According to PBEsol, α-B$_{2}$Mo has a product of resistivity and electron mean free path in the ab plane of 5.569 10⁻¹⁶ Ω m² and a c-axis resistivity scaling figure of merit (ρ$_{0λ}$) of 4.490 10⁻¹⁶ Ω m².
According to PBEsol, C$_{3}$NbTaTi in I4mm has a product of resistivity and electron mean free path in the ab plane of 8.863 10⁻¹⁶ Ω m², a c-axis resistivity scaling figure of merit (ρ$_{0λ}$) of 8.537 10⁻¹⁶ Ω m², a Poisson's ratio (Voigt–Reuss–Hill average) of 0.210, a longitudinal sound velocity v$_{l}$ (polycrystalline) of 8.101 km/s, a transverse sound velocity v$_{t}$ of the polycrystalline aggregate of 4.906 km/s and a Debye temperature from elastic constants of 733.6 K.
According to PBE, D022 TaAl3 in I4/mmm has a product of resistivity and electron mean free path in the ab plane of 59.37 10⁻¹⁶ Ω m² and a c-axis resistivity scaling figure of merit (ρ$_{0λ}$) of 41.06 10⁻¹⁶ Ω m².
According to PBEsol, TaW$_{2}$ in I4/mmm has a product of resistivity and electron mean free path in the ab plane of 9.165 10⁻¹⁶ Ω m² and a c-axis resistivity scaling figure of merit (ρ$_{0λ}$) of 10.74 10⁻¹⁶ Ω m².
At the PBE level, V in Im-3m (+0.5% biaxial strain in the (001) plane) shows a product of resistivity and electron mean free path in the ab plane of 3.533 10⁻¹⁶ Ω m², a c-axis resistivity scaling figure of merit (ρ$_{0λ}$) of 3.490 10⁻¹⁶ Ω m², a strain energy per atom of 0.410 meV per atom and a mean in-plane stress (negative in compression) of 1.127 GPa.
At the PBE level, hcp Ag in P63/mmc shows a product of resistivity and electron mean free path in the ab plane of 8.475 10⁻¹⁶ Ω m² and a c-axis resistivity scaling figure of merit (ρ$_{0λ}$) of 9.028 10⁻¹⁶ Ω m².
At the optB86b-vdW level, hexagonal close-packed Os (-1.6% biaxial strain in the (0001) plane) shows a product of resistivity and electron mean free path in the ab plane of 6.165 10⁻¹⁶ Ω m², a c-axis resistivity scaling figure of merit (ρ$_{0λ}$) of 4.249 10⁻¹⁶ Ω m², a strain energy per atom of 21.77 meV per atom and a mean in-plane stress (negative in compression) of -16.06 GPa.
According to r²SCAN, alpha-Ti in P6$_{3}$/mmc (-1.5% biaxial strain in the (0001) plane) has a product of resistivity and electron mean free path in the ab plane of 13.54 10⁻¹⁶ Ω m², a c-axis resistivity scaling figure of merit (ρ$_{0λ}$) of 10.41 10⁻¹⁶ Ω m², a strain energy per atom of 5.819 meV per atom and a mean in-plane stress (negative in compression) of -3.513 GPa.
According to r²SCAN, L12 Ag$_{3}$Mg in Pm$\bar{3}$m (-0.8% biaxial strain in the (001) plane) has a product of resistivity and electron mean free path in the ab plane of 8.760 10⁻¹⁶ Ω m², a c-axis resistivity scaling figure of merit (ρ$_{0λ}$) of 8.451 10⁻¹⁶ Ω m² and a mean in-plane stress (negative in compression) of -0.620 GPa.
At the PBEsol level, D022 Ni$_{3}$Ta shows a product of resistivity and electron mean free path in the ab plane of 12.30 10⁻¹⁶ Ω m² and a c-axis resistivity scaling figure of merit (ρ$_{0λ}$) of 15.72 10⁻¹⁶ Ω m².
According to r²SCAN, Ga$_{2}$Y in P6/mmm (+3.6% biaxial strain in the (0001) plane, other dimensions held) has a product of resistivity and electron mean free path in the ab plane of 13.71 10⁻¹⁶ Ω m² and a c-axis resistivity scaling figure of merit (ρ$_{0λ}$) of 18.38 10⁻¹⁶ Ω m².
At the PBEsol level, CN$_{2}$Ta$_{2}$W in P3m1 shows a product of resistivity and electron mean free path in the ab plane of 52.48 10⁻¹⁶ Ω m², a Poisson's ratio (Voigt–Reuss–Hill average) of 0.219, a longitudinal sound velocity v$_{l}$ (polycrystalline) of 6.825 km/s, a transverse sound velocity v$_{t}$ of the polycrystalline aggregate of 4.093 km/s and a Debye temperature from elastic constants of 614.7 K.
At the PBEsol level, ε-H$_{2}$Hf in I4/mmm (+0.8% biaxial strain in the (001) plane) shows a product of resistivity and electron mean free path in the ab plane of 19.56 10⁻¹⁶ Ω m², a c-axis resistivity scaling figure of merit (ρ$_{0λ}$) of 18.34 10⁻¹⁶ Ω m², a strain energy per atom of 0.701 meV per atom and a mean in-plane stress (negative in compression) of 1.622 GPa.
According to r²SCAN, rock-salt CNb (+0.8% biaxial strain in the (001) plane) has a product of resistivity and electron mean free path in the ab plane of 7.205 10⁻¹⁶ Ω m², a c-axis resistivity scaling figure of merit (ρ$_{0λ}$) of 7.233 10⁻¹⁶ Ω m², a strain energy per atom of 3.031 meV per atom and a mean in-plane stress (negative in compression) of 5.331 GPa.
According to PBE, ε-H$_{2}$Zr (at 16 GPa) has a product of resistivity and electron mean free path in the ab plane of 19.16 10⁻¹⁶ Ω m² and a c-axis resistivity scaling figure of merit (ρ$_{0λ}$) of 17.86 10⁻¹⁶ Ω m².
At the r²SCAN level, face-centered cubic Au (+2% biaxial strain in the (001) plane, other dimensions held) shows a product of resistivity and electron mean free path in the ab plane of 8.727 10⁻¹⁶ Ω m², a c-axis resistivity scaling figure of merit (ρ$_{0λ}$) of 8.764 10⁻¹⁶ Ω m², a strain energy per atom of 12.30 meV per atom and a mean in-plane stress (negative in compression) of 5.347 GPa.